DFT results

With r2SCAN, we obtain for Cr4GeSiC2 (space group P-6m2, #187) a Drude plasma frequency of 2.81 eV, a Fermi velocity v_F (rms) of 2.32 ×10⁵ m/s, a ρ_0 × λ of 16.9 ×10⁻¹⁶ Ω m², a minimum unscreened plasma frequency of 2.23 eV, a largest principal plasma frequency of 3.06 eV and an electrical resistivity times electron mean free path (ρ·λ) for transport along the best axis of 14.9 ×10⁻¹⁶ Ω m². With r2SCAN, we obtain for Ni2Sb3 (space group R-3c, #167) a Drude plasma frequency of 3.70 eV, a Fermi velocity v_F (rms) of 4.58 ×10⁵ m/s, a ρ_0 × λ of 17.5 ×10⁻¹⁶ Ω m², a minimum unscreened plasma frequency of 3.59 eV, a largest principal plasma frequency of 3.89 eV and an electrical resistivity times electron mean free path (ρ·λ) for transport along the best axis of 16.7 ×10⁻¹⁶ Ω m².